Computed values

[PBEsol] FeP2 (#71): volume of the conventional unit cell (Z = 2) = 74.22 Å³
[r2SCAN] Ba2ScTaO6 (P4/mmm): volume of the conventional unit cell = 140.1 Å³, number of formula units Z = 1
[r²SCAN+rVV10] SrPtGe (#198): volume of the conventional unit cell (12 atoms) = 288.5 Å³, volume per atom = 24.04 Å³
[r2SCAN] ZrFe2GeC (Cmcm): volume of the conventional unit cell = 263.0 Å³, number of formula units Z = 4
[rVV10] PbSnS2 (#38): volume of the conventional unit cell (Z = 2) = 208.8 Å³
[SevenNet-0 (machine-learned potential)] AuRhS2 (#194): volume of the conventional unit cell = 162.3 Å³, number of atoms in the cell = 8
[r2SCAN] Rh3Ga2Ge5 (#42): volume of the conventional unit cell = 1305 Å³, number of formula units Z = 8
[r2SCAN] CaPd2Sb (#62): volume of the conventional unit cell (16 atoms) = 337.1 Å³
[r2SCAN] BaPdGa (#187): volume of the conventional unit cell = 81.80 Å³, number of formula units Z = 1
[r²SCAN+rVV10] C14H20Br3IN2 (#15): volume of the conventional unit cell = 1920 Å³, number of formula units Z = 4
[PBEsol] orthorhombic CsPbBr3: volume of the conventional unit cell (20 atoms) = 734.5 Å³, volume per atom = 36.73 Å³
[r²SCAN+D3(BJ)-ATM] Cu2SnBr6 (#148): volume of the conventional unit cell (hexagonal axes) = 736.0 Å³, number of atoms in the cell = 27
[r2SCAN] BaSrMn3As4 (#38): volume of the conventional unit cell (72 atoms) = 1693 Å³, volume per atom = 23.51 Å³
[HISS] Mg2Sc2Ni (#69): volume of the conventional unit cell = 406.2 Å³, number of formula units Z = 4, volume per atom = 20.31 Å³
[PET-MAD-S 1.6 (machine-learned potential)] Ti10B3C3Si4 (#10): volume of the conventional unit cell (Z = 1) = 258.4 Å³, volume per atom = 12.92 Å³
[r²SCAN+D3(BJ)-ATM+SOC] Ba2WO5 (Pnma): volume of the conventional unit cell = 486.1 Å³, number of formula units Z = 4, volume per atom = 15.19 Å³